| Formula | Symmetry | Method | Result |
|---|---|---|---|
| TbPtSi | Pnma | r2SCAN meta-GGA | interband ε2 (3 eV) 11; interband ε2 (5 eV) 9.4 |
| CaMg2Ga | Cmcm | r2SCAN meta-GGA | interband ε2 (0.5 eV) 19; interband ε2 (0.75 eV) 23; interband ε2 (1 eV) 23; interband ε2 (1.25 eV) 33; interband ε2 (1.5 eV) 46; interband ε2 (2 eV) 26 |
| Fe<sub>3</sub>Si (triiron silicide) | Pm-3m | r2SCAN meta-GGA | interband ε2 (0.5 eV) 40; interband ε2 (0.75 eV) 30; interband ε2 (1 eV) 22; interband ε2 (1.25 eV) 23; interband ε2 (1.5 eV) 25; interband ε2 (2 eV) 30 |
| Hf<sub>4</sub>AuInC<sub>2</sub> | P-6m2 | r2SCAN meta-GGA | interband ε2 (3 eV) 12; interband ε2 (5 eV) 9.1 |
| Na<sub>2</sub>MgIrO<sub>4</sub> | P2/m | r2SCAN meta-GGA | interband ε2 (3 eV) 1.2; interband ε2 (5 eV) 1.1 |
| Mg<sub>2</sub>Pd<sub>3</sub>Zn<sub>4</sub> | C2/m | r2SCAN meta-GGA | interband ε2 (0.5 eV) 94; interband ε2 (0.75 eV) 45; interband ε2 (1 eV) 29; interband ε2 (1.25 eV) 21; interband ε2 (1.5 eV) 18; interband ε2 (2 eV) 11 |
| Ni<sub>2</sub>PdCu | P4/mmm | r2SCAN meta-GGA | interband ε2 (0.5 eV) 68; interband ε2 (0.75 eV) 50; interband ε2 (1 eV) 33; interband ε2 (1.25 eV) 27; interband ε2 (1.5 eV) 23; interband ε2 (2 eV) 17 |
| RbCd<sub>4</sub>As<sub>2</sub>P | R-3m | r2SCAN+rVV10 | interband ε2 (0.5 eV) 1.2; interband ε2 (0.75 eV) 1.3; interband ε2 (1 eV) 1.8; interband ε2 (1.25 eV) 3.2; interband ε2 (1.5 eV) 6.8; interband ε2 (2 eV) 6.8 |
| HfAuZn | P-6m2 | r2SCAN meta-GGA | interband ε2 (3 eV) 11; interband ε2 (5 eV) 8.1 |
| LaYSeS | R3m | r2SCAN meta-GGA | interband ε2 (3 eV) 2.4; interband ε2 (5 eV) 5.3 |
| Ca<sub>2</sub>Zn<sub>7</sub> | R-3m | r2SCAN meta-GGA | interband ε2 (0.5 eV) 145; interband ε2 (0.75 eV) 55; interband ε2 (1 eV) 35; interband ε2 (1.25 eV) 26; interband ε2 (1.5 eV) 25; interband ε2 (2 eV) 15 |
| La<sub>2</sub>CuSe | Cmcm | r2SCAN+rVV10 | interband ε2 (0.5 eV) 78; interband ε2 (0.75 eV) 44; interband ε2 (1 eV) 26; interband ε2 (1.25 eV) 17; interband ε2 (1.5 eV) 10; interband ε2 (2 eV) 5.5 |
| Ag<sub>5</sub>Au<sub>2</sub>Al | Pbam | r2SCAN meta-GGA | interband ε2 (3 eV) 2.9; interband ε2 (5 eV) 4.2 |
| Ba4AuSb2 | R-3m | r2SCAN+rVV10 | interband ε2 (0.5 eV) 8.0; interband ε2 (0.75 eV) 8.9; interband ε2 (1 eV) 5.7; interband ε2 (1.25 eV) 4.0; interband ε2 (1.5 eV) 2.7; interband ε2 (2 eV) 6.3 |
| Y<sub>2</sub>Ni<sub>4</sub>ZnSi<sub>3</sub> | P-4m2 | r2SCAN meta-GGA | interband ε2 (0.5 eV) 87; interband ε2 (0.75 eV) 37; interband ε2 (1 eV) 25; interband ε2 (1.25 eV) 18; interband ε2 (1.5 eV) 14; interband ε2 (2 eV) 14 |
| Ba<sub>2</sub>Pd<sub>4</sub>SbAs<sub>3</sub> | P-4m2 | r2SCAN meta-GGA | interband ε2 (3 eV) 6.7; interband ε2 (5 eV) 7.6 |
| CaAgAu<sub>2</sub>Zn<sub>4</sub> | R-3m | r2SCAN meta-GGA | interband ε2 (0.5 eV) 73; interband ε2 (0.75 eV) 54; interband ε2 (1 eV) 31; interband ε2 (1.25 eV) 23; interband ε2 (1.5 eV) 18; interband ε2 (2 eV) 14 |
| WMo<sub>3</sub>Te<sub>2</sub>Se<sub>2</sub>S<sub>4</sub> | P3m1 | r2SCAN+rVV10 | interband ε2 (0.5 eV) 0.03; interband ε2 (0.75 eV) 0.09; interband ε2 (1 eV) 1.4; interband ε2 (1.25 eV) 3.1; interband ε2 (1.5 eV) 4.4; interband ε2 (2 eV) 8.6 |
| La<sub>2</sub>FeCuC | P4/mmm | r2SCAN meta-GGA | interband ε2 (0.5 eV) 55; interband ε2 (0.75 eV) 38; interband ε2 (1 eV) 26; interband ε2 (1.25 eV) 19; interband ε2 (1.5 eV) 18; interband ε2 (2 eV) 16 |
| Y<sub>3</sub>ZnIn<sub>2</sub> | P-3m1 | r2SCAN meta-GGA | interband ε2 (3 eV) 13; interband ε2 (5 eV) 5.4 |
| La<sub>2</sub>SiN<sub>3</sub> | Cmce | r2SCAN meta-GGA | interband ε2 (3 eV) 2.9; interband ε2 (5 eV) 6.5 |
| Rh<sub>6</sub>CuIn<sub>5</sub> | Cmmm | r2SCAN meta-GGA | interband ε2 (3 eV) 11; interband ε2 (5 eV) 6.5 |
| Y<sub>2</sub>AlSi<sub>2</sub> | P4/mbm | r2SCAN meta-GGA | interband ε2 (3 eV) 22; interband ε2 (5 eV) 8.7 |
| AgAu<sub>5</sub>Zn | P4/mmm | r2SCAN meta-GGA | interband ε2 (0.5 eV) 103; interband ε2 (0.75 eV) 47; interband ε2 (1 eV) 32; interband ε2 (1.25 eV) 15; interband ε2 (1.5 eV) 8.2; interband ε2 (2 eV) 3.5 |